Simulation summary

crystal; symmetry; case; theory; remark; result
V₃SrO₇; Pmmn; -; r2SCAN+U shifted to the HSE06 gap; -; "n_∞ 1.93; electronic contribution to the dielectric constant 3.72; refractive index n (λ = 589 nm) 1.97; optical anisotropy Δn in the long-wavelength limit 0.235; refractive-index anisotropy at 589 nm 0.246; Abbe number 32"
Al₂V₄CN; P3̄m1; -; r²SCAN; -; "interband ε_2 at 3 eV 16; interband ε_2 at 5 eV 12"
CuHf₃; P4/mmm; -; r²SCAN; -; "Fermi-level DOS projected onto Hf 5d orbitals (per eV per Hf atom) 0.65; Fermi-level DOS projected onto Cu 3d orbitals (per eV per Cu atom) 0.088"
GaInSc₃N₅; Imm2; -; r²SCAN; without LO-TO splitting; top zone-centre optical mode 661 1/cm
α-aluminum oxide; R3̄c; yttrium replacing aluminum next to yttrium replacing aluminum (YAl–YAl); HSE06; -; "pairing energy for (Y_Al-Y_Al)[+2] from Y_Al[+1] + Y_Al[+1] (positive if bound) 0.05 eV; pairing energy for (Y_Al-Y_Al)[+1] from Y_Al[0] + Y_Al[+1] (positive if bound) 0.26 eV; pairing energy for (Y_Al-Y_Al)[0] from Y_Al[0] + Y_Al[0] (positive if bound) 0.10 eV; pairing energy for (Y_Al-Y_Al)[−1] from Y_Al[0] + Y_Al[0] + e⁻ (positive if bound) 0.34 eV"
Cu₂YSb₂O₄Se₂; I4/mmm; -; r2SCAN+rVV10; -; "G-modulus 47.1 GPa; Young's modulus 118 GPa; Poisson's coefficient ν 0.25; volumetric mass density 6.54 g/cc; inverse volume compressibility 73.1 GPa; universal anisotropy index A^U 0.71"
LaCe2YN4; P2/m; -; r²SCAN; -; magnetic moment 0.00 μ_B/atom
Zn₂CuPt₂NiTi₂; P4̄m2; -; r²SCAN; -; "principal EFG component V_zz at the Ti site -0.13 ×10²¹ V/m²; Ti-site field-gradient asymmetry parameter 0.52; modulus of the titanium nuclear quadrupole coupling e²Qq/h 0.787 MHz; highest nuclear quadrupole resonance frequency of titanium 0.164 MHz; principal EFG component V_zz at the Ni site -0.39 ×10²¹ V/m²; Ni-site field-gradient asymmetry parameter 0.08"
Zn₂IrMg₈; Imm2; -; r²SCAN; -; "density of states at the Fermi level with spin-orbit coupling 0.35 per eV per atom; E_coh with spin-orbit coupling 2.23 eV/atom"
Ga₂Pt₂Ba; P4/nmm; -; r²SCAN; -; "colour parameter L* 82; a* (CIELAB colour) 1; CIE b* 14; CIELAB chroma 14"
TiZr₂O₆; P2₁/c; (100) surface plane; r²SCAN; -; surface energy γ 1.17 J/m2
GaLiGe₂N₄; Pmn2₁; -; HSE06; -; atomic volume 10.9 Å^3/atom
Hg₂MgSTe₂; Cm; at 2 GPa; HSE06; -; theoretical VBM–CBM gap 0.94 eV
Pm-3m CoAl(110) on P-4m2 Ga2AsP(100) [zincblende (110)], fit 3; -; -; r2SCAN+rVV10; -; "shortest interatomic distance across the interface 2.23 Å; dipole-induced potential shift at the interface 0.516 eV"
K3SmSi2O7; P63/mcm; -; HSE06; 4f levels left out; theoretical VBM–CBM gap 5.20 eV
BiCa₂Ba₂AsO; I4mm; mobile electrons; r2SCAN with spin–orbit coupling; The undoped crystal's own electrons and holes change the coefficient by 10 μV/K or more up to 10¹⁹ per cm³ at 600 K and up to 10¹⁹ at 900 K, and the second set's often at heavier doping and lower temperature too. Those values hang on the gap, and on giving electrons and holes the same relaxation time. r2SCAN usually makes a gap too narrow. HSE06 gives these bands a gap of 0.39 eV; "thermopower S with 1e+18 carriers/cm³ at 600 K -109 uV/K; thermopower S with 1e+19 carriers/cm³ at 600 K -216 uV/K; thermopower S with 1e+20 carriers/cm³ at 600 K -92 uV/K"